Task: estimate the r2SCAN+rVV10 result for the CuZn(110)–Sr-terminated orthorhombic perovskite-type SrZrO3(101) interface (remark: this method failed a lab check: a work of adhesion's change between two substrates).
Answer: work of interfacial separation per unit area 1.17 J m-2, adhesion energy W_ad (capped at twice the metal's surface energy) 1.17 J m-2 and contact angle θ 106 °

Q: What does r2SCAN+rVV10 with HSE06 band edges give for monolayer PbI2 on HfN(100) (remark: the sheet didn't stay whole; this method failed a lab check: a barrier's change between two contacts, against spectra)?
A: The hole barrier height is 2.324 eV.

Task: estimate the r2SCAN+U result for GaCoCuF6 in P-31c, trigonal.
Answer: ⟨μ_spin(Co)⟩ including induced moments 3 Bohr magnetons

Task: estimate the HSE06 result for SnZnSrF6 in P312, trigonal.
Answer: calculated electronic band gap 4.75 eV

Q: What does r2SCAN+rVV10 give for TiTe2 in P6_3mc, hexagonal?
A: The electronic density of states near the Fermi level (within about 0.2 eV) is 0.432 states/eV per atom.

Q: What does r2SCAN give for ZrTaCo2Ir2Zn2 in P-4m2?
A: The Fermi-level DOS including spin-orbit effects is 0.29 per eV per atom and the cohesive energy per atom with spin-orbit coupling (SOC) is 5.24 eV/atom.

Q: What does r2SCAN give for PdCo2Si2 in P4/mbm, tetragonal?
A: The NN Co–Si separation is 2.34 Å and the NN Pd–Si separation is 2.52 Å.

Q: What does HISS give for MnPt2Co3 in C2/m (-0.75% uniaxial strain along [010])?
A: The electronic density of states near the Fermi level (within about 0.2 eV) is 0.224 states/eV per atom, the spin polarization around the Fermi energy is -19.67 % and the highest spin magnetic moment among all atomic sites is 4.138 Bohr magnetons.

Task: estimate the r2SCAN+U result for Lu3Cu8O16 in P-4.
Answer: magnetic moment per atom 0.00 Bohr magnetons per atom

Task: estimate the r2SCAN result for a neutral O vacancy in Bi4Ti3O12 in Pc (site 2a at 0.08 0.01 0.32, O-rich).
Answer: formation enthalpy 3.86 eV

Task: estimate the r2SCAN result for Sn3Lu5O in P6_3/mcm, hexagonal.
Answer: plasma energy ħω_p 1.91 eV, square root of the mean-square Fermi velocity 3.22 ×10⁵ m/s, ρλ 45.3 ×10⁻¹⁶ Ω m², minimum unscreened plasma frequency 1.76 eV, maximum plasma frequency 2.18 eV and ρλ product along the best axis 31.9 ×10⁻¹⁶ Ω m²

Task: estimate the LDA result for Rh4NbTa3 in I4/mmm, tetragonal.
Answer: lowest zone-centre optic mode frequency (negative when imaginary) 76.11 cm⁻¹

Task: estimate the HSE06 + SOC result for ZrSrSe3 in Pnma, orthorhombic.
Answer: intrinsic carrier concentration n_i at T = 600 K 3.6e+16 cm⁻³ and intrinsic carrier concentration n_i at T = 900 K 7e+17 cm⁻³

Q: What does r2SCAN give for Na6RuF12 in P-1?
A: The fully spin-polarised energy range at the top of the valence band is 0.04 eV and the energy separation between the spin-up and spin-down conduction band minima is 2.31 eV.

Q: What does r2SCAN give for the PtPSCl (110) surface in Pc, monoclinic?
A: The specific surface energy is 0.55 J m-2.

Q: What does r2SCAN give for ZnK2H4 in Pnma, orthorhombic?
A: The Fröhlich coupling constant α for holes is 5.28, the hole-polaron binding energy E_b is 302 meV and the average ħω_LO is 53 meV.

Q: What does r2SCAN+U give for AgUF6 in P42/mcm?
A: The ΔE to next VB (same spin) is 0.01 eV.

Task: estimate the r2SCAN with HSE06 band edges result for a Sb-on-Ge substitution (Sb_Ge) in CdBeGe2P4 in I-4, tetragonal (site 2b at 0 0 0.5).
Answer: (+/0) charge transition level above the VBM 1.11 eV, (+/0) charge transition level below the CBM 0.61 eV, (0/-) charge transition level above the VBM 1.43 eV and (0/-) charge transition level below the CBM 0.29 eV

Task: estimate the r2SCAN result for ZrB12 on top of BP(110).
Answer: interface energy per unit area 1.84 J m-2

Q: What does r2SCAN+rVV10 give for C13H7Cl3O3 in P-1?
A: The ratio of bulk to shear moduli (K/G) is 2.01, the longitudinal acoustic velocity is 3.54 km/s, the v_t is 1.93 km/s, the Debye sound velocity v_D is 2.16 km/s, the Debye temperature (Θ_D) is 285 K and the lower limit of lattice thermal conductivity is 0.81 W/mK.

Q: What does r2SCAN+rVV10 give for a N-on-O substitution (N_O) (site 1 of 3) in V2TiBaO8 in C2/m, monoclinic (1 in 32)?
A: The total magnetization of the cell is 1 Bohr magnetons and the highest spin magnetic moment among all atomic sites is 0.618 Bohr magnetons.

Q: What does r2SCAN give for GaCr2V in P4_2/mmc, tetragonal?
A: The crystal binding energy relative to isolated atoms is 3.67 eV/atom and the crystal density is 6.91 g cm⁻³.

Task: estimate the DD-RSH-CAM result for Se vacancy in CdZn3Se4 in Amm2 (site 2b at 0.5 0 0.86).
Answer: (2+/0) charge transition level above the VBM 1.07 eV and (2+/0) charge transition level below the CBM 1.54 eV

Q: What does r2SCAN give for 119Sn Mössbauer spectroscopy of Sn3CuIr4La2 in P-4m2, tetragonal?
A: The average isomer shift relative to CaSnO3 or SnO2 is 1.54 mm/s.